Mn$_3$YBa$_2$O$_7$ in Pmmm, no. 47 by DFT (r2SCAN) → relative change in magnetic moments Δm/m at ΔV/V = +1% 0.40 %